Computed values

amorphous Zn79Mg21 oxide by r²SCAN with HSE06's shift (remark: a learned potential made the glass) => refractive index at 633 nm 1.991
a-In33.7Mg7.9O58.4 by r²SCAN with HSE06's shift (remark: a learned potential made the glass) => refractive index at 633 nm 2.088
amorphous Zn71In29 oxide by r²SCAN with HSE06's shift (remark: a learned potential made the glass) => refractive index at 633 nm 2.185
amorphous Ga31In29Sn21Zn19 oxide by r²SCAN with HSE06's shift (remark: a learned potential made the glass) => refractive index at 633 nm 2.034
a-Zn20Al13In7.4Hf3O56.6 by r²SCAN with HSE06's shift (remark: a learned potential made the glass) => refractive index at 633 nm 1.906
In0.56Zn0.2Mg0.19Ga0.05O1.31 glass by r²SCAN with HSE06's shift (remark: a learned potential made the glass) => refractive index at 633 nm 2.050
amorphous In63Sn20Ga17 oxide by r²SCAN with HSE06's shift (remark: a learned potential made the glass) => refractive index at 633 nm 2.100
a-IGO (Ga:In = 50:50) by r²SCAN with HSE06's shift (remark: a learned potential made the glass) => refractive index at 633 nm 2.009
a-In18.7Ge11.1Zn5.4Sn3.1O61.8 by r²SCAN with HSE06's shift (remark: a learned potential made the glass) => refractive index at 633 nm 2.006
a-ITZO (Sn:Zn:In = 76:14:10) by r²SCAN with HSE06's shift (remark: a learned potential made the glass) => refractive index at 633 nm 2.105